Simulation summary

When ScZrIr2 in C2/m is calculated with r2SCAN, the unit cell volume is 137.8 Å³ and the number of atoms in the cell is 8. We ran PBEsol on U2NBiS2 in P-4m2 and found that its unit cell volume (Z = 1) is 113.2 Å³ and its volume per atom is 18.87 Å³. When CoIrSi2 in Pmn2_1 is calculated with PBEsol, the conventional cell volume is 101.4 Å³, the number of atoms in the cell is 8 and the volume per atom is 12.67 Å³. We ran r2SCAN on La2Er2Mg2InAl in P4mm and found that its cell volume (8 atoms) is 219.0 Å³. We ran SevenNet-0+D3(BJ) (machine-learned potential) on TiO2 in P6_3/mmc and found that its unit cell volume is 294.7 Å³ and its number of atoms in the cell is 12. When ZrSiGeO6 in P2 is calculated with rigid-ion Morse (force field), the volume of the conventional unit cell (9 atoms) is 170.7 Å³. We ran MS-B86bl on InGa2 in Fd-3m and found that its unit cell volume is 502.2 Å³ and its number of atoms in the cell is 24. When ZrMn6Sn4Ge2 in P6/mmm is calculated with r2SCAN, the unit cell volume is 220.6 Å³ and the number of formula units Z is 1. We ran optPBE-vdW on Cd2STe in I-42d and found that its unit cell volume is 497.5 Å³, its number of formula units Z is 4 and its volume per atom is 31.09 Å³. We ran r2SCAN on ZrNb2C2 in Immm and found that its conventional cell volume (10 atoms) is 141.6 Å³. When KHgBiBr3Cl3 in P1 is calculated with MACE-MPA-0 (machine-learned potential), the cell volume is 336.7 Å³, the number of formula units Z is 1 and the volume per atom is 37.41 Å³. When Ga2AlPAs2 in P3m1 is calculated with r2SCAN, the cell volume V is 131.7 Å³ and the number of formula units Z is 1. When Au3Sn2In in P-6m2 is calculated with HSE06, the unit-cell volume (Z = 1) is 136.6 Å³ and the volume per atom is 22.77 Å³. We ran PBEsol on Rb2KHg3Sb2 in R-3m and found that its volume of the conventional unit cell (hexagonal axes, Z = 3) is 799.4 Å³. When AlVO4 in F-43m is calculated with PET-OMat-S (machine-learned potential), the unit cell volume is 523.0 Å³ and the number of atoms in the cell is 24. We ran SevenNet-0 (machine-learned potential) on TaAsO in P2_1/c (remark: doubtful: it relaxed to a cell whose proportions differ from the given one's by over 8%) and found that its volume of the unit cell (12 atoms) is 189.4 Å³. When KNO2 in P2_1/c is calculated with PBEsol, the volume of the conventional unit cell (16 atoms) is 287.8 Å³. We ran r2SCAN on BaMg2O3 in Immm and found that its cell volume is 158.7 Å³ and its number of atoms in the cell is 12. We ran LDA on Ca2Nb2O7 in C2/m and found that its volume of the unit cell (Z = 2) is 336.8 Å³. We ran LDA on CrF6 in R-3 and found that its unit cell volume (hexagonal axes, 21 atoms) is 230.1 Å³ and its volume per atom is 10.96 Å³. We ran r2SCAN on SrGe3Si4 in P-3m1 and found that its volume of the unit cell (Z = 2) is 360.8 Å³. We ran PBEsol on GaAl3Sb2As2 in Pmm2 and found that its cell volume (8 atoms) is 206.4 Å³. When Ti3S3Se2Te in R3 is calculated with HSE06+D3(BJ), the unit cell volume (hexagonal axes, Z = 3) is 537.9 Å³. We ran r2SCAN on NiNb2N4 in Pbam and found that its unit cell volume is 137.9 Å³ and its number of atoms in the cell is 14. We ran PET-MAD-S 1.6+D3(BJ) (machine-learned potential) on In4AlAsBi4 in R3m and found that its unit cell volume (hexagonal axes) is 1033 Å³ and its number of atoms in the cell is 30. We ran LDA on CsTlGeCl5Br in Imm2 and found that its volume of the unit cell (18 atoms) is 458.7 Å³ and its volume per atom is 25.48 Å³. We ran Stillinger-Weber (force field) on zinc blende CdSe and found that its unit cell volume (8 atoms) is 221.4 Å³ and its volume per atom is 27.68 Å³. We ran PET-OMAD-S+D3(BJ) (machine-learned potential) on ScAlN2 in P4/mmm and found that its cell volume is 38.68 Å³, its number of formula units Z is 1 and its volume per atom is 9.670 Å³. We ran PBEsol on SnGe3SSe2Te in Pmm2 and found that its conventional cell volume is 189.5 Å³ and its number of formula units Z is 1. When Zr6C in P-31m is calculated with BEEF-vdW, the unit-cell volume is 148.2 Å³ and the number of formula units Z is 1. We ran r²SCAN+rVV10 on Ra5N3 in C2/m and found that its unit cell volume is 531.8 Å³ and its number of atoms in the cell is 16. When Sr2NiCu3Si2 in P3m1 is calculated with PBEsol, the volume of the conventional unit cell (8 atoms) is 150.4 Å³.